Ca2NiAu (Amm2) / DFT-r2SCAN / interband contribution to ε2 at 3 eV: 8.3 / interband contribution to ε2 at 5 eV: 3.2